AgLi2Cl3 (Immm) was studied in BEEF-vdW, where its unit cell volume (Z = 2) equals 242.4 Å³. Ga4Sb3As (P-43m) was studied in SevenNet-l3i5 (machine-learned potential), where its unit cell volume equals 223.7 Å³ and its number of atoms in the cell equals 8. NaKTeBr6 (P312) was studied in PET-OMat-S (machine-learned potential), where its unit cell volume (Z = 1) equals 350.7 Å³. Mo3CrC2N2 (P3m1) was studied in MACE-MPA-0 (machine-learned potential), where its unit cell volume (8 atoms) equals 77.76 Å³. PbMgLi2 (Fm-3m) was studied in MACE-MPA-0 (machine-learned potential), where its unit cell volume equals 323.0 Å³ and its number of formula units Z equals 4. Sn2Cu3Pd3 (Pmm2) was studied in DFT-PBE, where its unit cell volume equals 127.5 Å³, its number of formula units Z equals 1 and its volume per atom equals 15.93 Å³. Within DFT-r2SCAN, CdSrK2Sb2 (Pmc21) is found to have a unit cell volume of 406.6 Å³ and a number of atoms in the cell of 12. Within DFT-r2SCAN, Rh4La3Ge4 (I4/mmm) is found to have a unit cell volume (Z = 2) of 453.2 Å³ and a volume per atom of 20.60 Å³. Within DFT-r2SCAN, Ga4Ba2TeSe7 (Pm) is found to have a unit cell volume of 423.4 Å³ and a number of formula units Z of 1. Within DFT-PBE, WC-type tantalum carbide is found to have a unit cell volume (2 atoms) of 23.27 Å³ and a volume per atom of 11.63 Å³. YLiSe2 (R-3m) was studied in DFT-r2SCAN, where its unit cell volume (hexagonal axes, Z = 3) equals 277.0 Å³. Within r2SCAN+rVV10, In2FeCdCl4 (I-4) is found to have a unit cell volume of 799.0 Å³ and a number of formula units Z of 4.